formula & space group & case & theory & remark & result \\
\hline
TlNdMgCl₆ & P3̄1c, trigonal & - & r²SCAN+rVV10 & 4f levels left out & energy above the convex hull 77 meV/atom; ρ 3.59 g/cc; heat of formation with spin-orbit effects included -2.159 eV per atom \\
PbTe2 & Pnnm & (001) surface, 9.5 Å film & DFT (PBEsol) & - & E_vac − E_VBM 4.44 eV \\
Ag₂InGaSeTe₃ & P1, triclinic & at a pressure of 2 GPa & hybrid DFT (HSE06) & - & frequency of the lowest Γ-point optical mode (negative values denote imaginary frequencies) 26.09 cm⁻¹ \\
α-Co₂Si(001) covered by cubic Laves phase NdMg₂(110) & - & - & r²SCAN+rVV10 & - & work of separation 3.19 J/m²; d_min (film–substrate) 2.47 Å; work function of NdMg₂ minus that of Co₂Si -1.51 eV \\
BaAg₂Te₂ & Pnma, orthorhombic & - & HSE06+D3 & - & V/N 28.3 Å³/atom \\
CaY₂Al₆ & P6/mmm, hexagonal & - & DFT (r2SCAN) & - & lightness (L*) 79; CIELAB a* 0.00; CIE b* -2; chroma (C*_ab) 2 \\
CrTeS & P3m1, trigonal & - & r²SCAN+rVV10 & - & average self-force constant of Cr 150 N/m; average self-force constant of Te 72 N/m; average self-force constant of S 136 N/m \\
MgHf₂Pd₃ & P3̄m1, trigonal & - & DFT (r2SCAN) & - & lightness (L*) 68; CIELAB a* 9; CIE b* 9; chroma (C*_ab) 13 \\
SrTeSe2 & Pm & holes & r²SCAN + spin-orbit coupling & The undoped crystal's own electrons and holes change the coefficient by 10 μV/K or more up to 10¹⁸ per cm³ at 600 K and up to 10¹⁹ at 900 K, and the second set's often at heavier doping and lower temperature too. Those values, of which some even have their sign reversed, hang on the gap, and on giving electrons and holes the same relaxation time. r2SCAN usually makes a gap too narrow. HSE06 gives these bands a gap of 0.78 eV & Seebeck coefficient (1e+18 cm⁻³ doping, 600 K) 415 uV/K; Seebeck coefficient (1e+19 cm⁻³ doping, 600 K) 361 uV/K; Seebeck coefficient (1e+20 cm⁻³ doping, 600 K) 190 uV/K; Seebeck coefficient (1e+21 cm⁻³ doping, 600 K) 78 uV/K \\
MgZnS2 & Pna21 & at 300 K & DFT (r2SCAN) & - & intragrain lattice thermal conductivity along a for a grain size of 100 nm 5.2 W/m·K; intragrain lattice thermal conductivity along b for a grain size of 100 nm 5.3 W/m·K; c-axis lattice thermal conductivity of a single 100 nm grain 6.0 W/m·K \\
Nd(OH)2Cl & P21/m & - & DFT (r2SCAN) & - & ΔE_f -2.28 eV per atom \\
SrCaCuZn & R3m, rhombohedral & - & r²SCAN+rVV10 & - & Sr 4d PDOS at E_F (states/eV/Sr atom) 0.78; Ca 3d PDOS at E_F (states/eV/Ca atom) 0.54; Cu 3d PDOS at E_F (states/eV/Cu atom) 0.060; Zn 3d PDOS at E_F (states/eV/Zn atom) 0.006 \\
hcp Sn & P63/mmc & - & RPA@r²SCAN & - & ΔE vs. the cubic diamond phase 139.8 meV/atom \\
Ti₂Sn & P6₃/mmc, hexagonal & 300 K & DFT (r2SCAN) & - & median velocity of phonons carrying heat along the best-conducting direction 2.8 km s⁻¹; median relaxation time τ of the heat carriers in the direction of maximum thermal conductivity 6.2 ps \\
La₂MnRh₃Sn₄ & P4̄m2, tetragonal & - & DFT (r2SCAN) & - & 4d-projected electron count per Rh site in the occupied bands 8.5; mean energy of the filled rhodium 4d states measured from the Fermi level -2.25 eV; 5s-projected electron count per Sn site in the occupied bands 1.3; mean energy of the filled tin 5s states measured from the Fermi level -7.76 eV; 5p-projected electron count per Sn site in the occupied bands 2.8; mean energy of the filled tin 5p states measured from the Fermi level -2.82 eV \\
MnFeAl₂ & P4/mmm, tetragonal & (100) biaxial strain, ε = +2% & DFT (r2SCAN) & - & frequency of the lowest Γ-point optical mode (negative values denote imaginary frequencies) 180.0 cm⁻¹ \\
GaTiF6 & P-1 & - & r²SCAN+U & - & C44 56.6 GPa; C55 57.3 GPa; C66 35.4 GPa; C14 -26.4 GPa; C15 8.8 GPa; C16 0.5 GPa \\
Sr₇Ag₃ & P6₃mc, hexagonal & H interstitial & DFT (r2SCAN) & - & H binding energy (one added atom) 0.93 eV; lattice volume expansion due to a single hydrogen interstitial -3.2 Å3 \\
sodalite-type Sr₄Al₆O₁₂(SO₄) & I4̄3m, cubic & - & DFT (r2SCAN) & has imaginary modes & high-frequency dielectric constant 2.45; refractive index n 1.56; optical anisotropy Δn 0.000; normal-incidence reflectance below the band gap 0.048; clamped-ion polarisability 33.3 Å³ per formula unit; largest ω_LO among the polar modes 1155 cm⁻¹ \\
Cd₂GeSe₄ & I4̄, tetragonal & - & r²SCAN+rVV10 shifted to the HSE06 gap & - & calculated optical absorption onset relative to E_g 0.05 eV; direct optical absorption onset E_onset at 10 μm⁻¹ 2.89 eV; optical absorption coefficient for vertical transitions at a wavelength of 589 nm 2.5 per μm; ideal solar cell efficiency η (thickness L = 0.5 μm, direct absorption) 22.5 % \\
RbPu₂Br₅ & I4/mcm, tetragonal & - & r²SCAN+rVV10 & - & calculated E_g (insulating spin channel) 5.14 eV \\
MgB₂O₄ & P2₁/c, monoclinic & - & DFT (r2SCAN) & - & total magnetic moment per atom 0.00 Bohr magnetons per atom \\
SrAg₂P₂ & I4/mmm, tetragonal & - & DFT (r2SCAN) & - & plasma frequency ω_p 2.58 eV; rms Fermi velocity ⟨v_F²⟩^(1/2) 3.98 ×10⁵ m/s; product of resistivity and mean free path 34.8 ×10⁻¹⁶ Ω m²; lowest Drude plasma frequency 2.19 eV; maximum plasma frequency 3.22 eV; ρ_0λ along the best axis 20.2 ×10⁻¹⁶ Ω m² \\
BaSr5Zn6 & Cmmm & - & DFT (r2SCAN) & - & imaginary part of the interband dielectric function at 3 eV 3.6; imaginary part of the interband dielectric function at 5 eV 3.9 \\
tetragonal BaWO₄ & - & F dopant on an O site & r²SCAN with HSE06 band edges & - & spectral width of the emission at T = 300 K (h⁺ capture, initial q = 0) 0.75 eV \\
ordered Sc₀.₂₅Ga₀.₇₅N & Cm, monoclinic & antisite Ga on the N sublattice, 2a site at (0.31, 0, 0.3) & r²SCAN with HSE06 band edges & further charges may be stable & (+4/+3) level relative to the valence band maximum 1.32 eV; (+4/+3) level's depth below the conduction band minimum 2.07 eV; (+3/+2) level relative to the valence band maximum 1.38 eV; (+3/+2) level's depth below the conduction band minimum 2.01 eV; (+2/+1) level relative to the valence band maximum 1.67 eV; (+2/+1) level's depth below the conduction band minimum 1.72 eV \\
ScZrCo₄ & F4̄3m, cubic & - & PET-OMat-S (machine-learned potential) & - & frequency of the lowest Γ-point optical mode (negative values denote imaginary frequencies) 139.8 cm⁻¹ \\
C₁₄H₁₁IN₂S & P1̄, triclinic & - & r²SCAN+rVV10 & - & energy separation ΔE to the next valence band 0.12 eV \\
Ta3Nb2Mo & Cmmm & - & DFT (PBEsol) & - & ΔE_f -0.07 eV per atom \\
Li₃Sc₂AlS₆ & C2/m, monoclinic & - & DFT (r2SCAN) & - & calculated bandgap energy 2.01 eV \\
Co₄Ni & Immm, orthorhombic & - & DFT (r2SCAN) & - & Re(ε) at 633 nm -11; imaginary dielectric function ε_2(633 nm) 20 \\
MgBe₂Te₃ & Cmc2₁, orthorhombic & temperature: 900, bands: hse06, carriers: electrons, doping: 19 & r²SCAN's bands fitted to HSE06's (with spin-orbit coupling) & - & E_CBM − E_VBM of the bands used (HSE06+SOC) 2.85 eV \\